First-principles data

r²SCAN gives CaY2Ga2 (P4/mbm) an electrons outside the atoms per formula unit of 0.07.

r²SCAN predicts that hexagonal close-packed lithium has an electrons outside the atoms per formula unit of 0.83.

r²SCAN predicts that ZrBeHg (Cmcm, no. 63) has an electrons outside the atoms per formula unit of 0.84.

r2SCAN+rVV10 predicts that Rb6Br5 (C2/m) has an electrons outside the atoms per formula unit of 0.47.

r²SCAN gives SrCa2MgRh (P4/mmm, no. 123) an electrons outside the atoms per formula unit of 0.25.